Computed values

## monoclinic C6H10CdN4O8S2 (P21/c)
r²SCAN+rVV10 results
Cd 4d orbital occupancy per atom: 10
occupied Cd 4d band centre relative to the VBM: -5.96 eV
C 2p orbital occupancy per atom: 2.8
occupied C 2p band centre relative to the VBM: -4.42 eV
O 2p orbital occupancy per atom: 4.9
occupied O 2p band centre relative to the VBM: -3.08 eV